[rev-vdW-DF2] trigonal SbTe [P3̄m1, No. 164]: conventional cell volume = 387.5 Å³, number of atoms in the cell = 12